Simulation summary

Formula & Symmetry & System & Method & Remark & Result \\
\hline
scandium zirconate & P$\bar{1}$, triclinic & - & DFT-r2SCAN & - & largest principal value of the r2SCAN BTE lattice thermal conductivity tensor at 300 K 4.69 W/(m K) \\
MnRh$_{2}$Se$_{4}$ & Fd$\bar{3}$m, cubic & absolute temperature 600 K & DFT-r2SCAN & - & lattice component of thermal conductivity (κ$_{l}$) 7.1 W/(m K); lattice thermal conductivity without isotope scattering 7.2 W/(m K); lattice thermal conductivity at a grain size of 100 nm 4.2 W/(m K); lattice component of thermal diffusivity 3.6 mm²/s; isochoric volumetric heat capacity 1.96 MJ/(m³ K); specific-heat-weighted anharmonic phonon linewidth in percent of frequency 0.95 \\
ScIn2CrO6 & R3 & Mg substituting for Cr, 1 in 4 & DFT-r2SCAN & - & total magnetic moment per cell 8 Bohr magnetons; largest local spin magnetic moment μ$_{spin}$ 2.344 Bohr magnetons \\
Na$_{6}$Si$_{3}$OS$_{8}$ & P2$_{1}$/c, monoclinic & - & DFT-HSE06 & - & lattice parameter a 6.842 angstrom; length of lattice vector b 14.400 angstrom; cell length c 17.592 angstrom; ∠(a, c) 111.55 degrees \\
RbTlSiSe$_{3}$ & P1, triclinic & - & DFT-HSE06 & doubtful: it includes the strain energy of another functional's geometry & Tl$_{2}$SiSe$_{3}$–Rb$_{2}$SiSe$_{3}$ mixing energy (P$\bar{1}$ endmembers as reference) -4.040 meV/atom \\
Ca$_{2}$EuSbO$_{6}$ & Pc, monoclinic & - & r²SCAN shifted to the HSE06 gap & - & refractive index at 589 nm at 14° to the c axis 1.88; refractive index n at 48° from [100] (λ = 589 nm) 1.91; refractive index n$_{b}$ at 589 nm 1.93 \\
Sc$_{2}$MgMn & P4/mmm, tetragonal & - & DFT-r2SCAN & - & imaginary part of the dielectric constant due to interband transitions at 3 eV 8.5; imaginary part of the dielectric constant due to interband transitions at 5 eV 5.7 \\
Ba$_{2}$CdZnSb$_{2}$F$_{2}$ & P$\bar{4}$m2, tetragonal & - & DFT-r2SCAN & - & non-SOC r2SCAN band gap 0.15 eV \\
Ti$_{3}$Ta$_{2}$C$_{4}$ & P$\bar{3}$m1, trigonal & - & DFT-r2SCAN & - & computed band gap 0.00 eV \\
La$_{2}$ScPt$_{3}$Sn$_{4}$ & P$\bar{4}$m2, tetragonal & - & DFT-r2SCAN & - & abs(C$_{Q}$) for Sc 2.61 MHz; highest Sc NQR frequency 0.559 MHz \\
NaTiVCl$_{6}$ & C2/c, monoclinic & - & r²SCAN+U shifted to the HSE06 gap & - & computed blueshift of the absorption onset from the bandgap 0.07 eV; direct absorption onset at α = 10 μm⁻¹ 2.35 eV; α at 589 nm (direct transitions only) 0.00 per μm; ideal solar cell efficiency η (thickness L = 0.5 μm, direct absorption) 9.7 % \\
Ti$_{4}$RuIr$_{3}$ & Fmmm, orthorhombic & - & DFT-r2SCAN & - & interband ε$_{2}$ averaged over 800–2500 nm 18 \\
Li$_{3}$CaCrN$_{3}$ & R$\bar{3}$, rhombohedral & - & DFT-r2SCAN & - & hole eff. mass (ab plane) 7.2 m_0 \\
Ba$_{5}$Bi$_{5}$Sb$_{2}$ & C2/m, monoclinic & - & r²SCAN+rVV10 & - & electric field gradient V$_{zz}$ at Sb -44.5 ×10²¹ V/m²; Sb quadrupolar asymmetry parameter η$_{Q}$ 0.54; abs(C$_{Q}$) for Sb 584 MHz; highest Sb NQR frequency 167 MHz \\
Rh2O3(II)-type indium oxide & - & C$_{\mathrm{O}}$, Wyckoff 8d, x = 0.15, y = 0.39, z = 0.4 & r²SCAN with HSE06 band edges & further charges may be stable & (+4/+3) thermodynamic transition level above the valence band edge 2.25 eV; (+4/+3) thermodynamic transition level below the conduction band edge 0.22 eV; (+3/+2) thermodynamic transition level above the valence band edge 2.35 eV; (+3/+2) thermodynamic transition level below the conduction band edge 0.12 eV; (+2/+1) thermodynamic transition level above the valence band edge 2.42 eV; (+2/+1) thermodynamic transition level below the conduction band edge 0.06 eV \\
GaAs(100) grown on BeTe(100), fit 2 & - & - & r²SCAN+rVV10 with dielectric-dependent hybrid r²SCAN band edges & - & valence-band offset (GaAs minus BeTe) 0.06 eV \\
ZnGaPS & R3m, rhombohedral & holes & r²SCAN + SOC & - & Seebeck coefficient at 600 K and a carrier concentration of 1e+18 cm⁻³ 599 μV/K; Seebeck coefficient at 600 K and a carrier concentration of 1e+19 cm⁻³ 402 μV/K; Seebeck coefficient at 600 K and a carrier concentration of 1e+20 cm⁻³ 217 μV/K; Seebeck coefficient at 600 K and a carrier concentration of 1e+21 cm⁻³ 86 μV/K \\
Sr$_{8}$Cu$_{8}$O$_{17}$ & C2/m, monoclinic & - & DFT-HSE06 & - & computed bandgap E$_{g}$ for a single spin orientation 1.72 eV \\
β-vanadium pentoxide & - & - & DD-r²SCANH & - & difference between the lowest direct and fundamental band gaps (E$_{dir}$ − E$_{g}$) in DD-r2SCANH 0.32 eV \\
TaMo$_{2}$N & C2/m, monoclinic & - & r²SCAN+rVV10 & - & formation energy from the elements -0.46 eV per atom \\
C$_{10}$H$_{6}$Cu$_{3}$N$_{16}$O$_{4}$ & P2$_{1}$/c, monoclinic & - & r²SCAN+rVV10 & - & volume 10.8 Å3/atom \\
RhCo$_{3}$Ir$_{5}$ & Imm2, orthorhombic & - & v2-sregTM & - & net spin moment 0.46 μB per atom \\
ordered Ba$_{0.25}$Ca$_{0.75}$Br$_{2}$ & R$\bar{3}$m, rhombohedral & - & r²SCAN+rVV10 & - & DOS effective mass m$_{d}$* of the conduction band 1.3 m_0; 300 K effective density of conduction-band states N$_{C}$ 3.9e+19 cm^-3; CB1–CB2 separation 0.00 eV; effective hole mass 1.2 m_0; valence band DOS mass 1.3 m_0; effective density of states for holes at T = 300 K 3.8e+19 cm^-3 \\
NaPbScF6 & P-31c & - & r²SCAN shifted to the HSE06 gap + SOC & - & ordinary refractive index at 589 nm 1.59; RI at 589 nm (along c) 1.58 \\